Calculated properties

BaCaLaBiO₆ in P1̄
functional: r²SCAN
electric field gradient V_zz at Ba: 7.35 ×10²¹ V/m²
η_Q(Ba): 0.38
size of the Ba NMR quadrupolar coupling C_Q: 42.0 MHz
frequency of the uppermost Ba NQR line: 21.5 MHz
electric field gradient V_zz at Ca: -4.48 ×10²¹ V/m²
η_Q(Ca): 0.08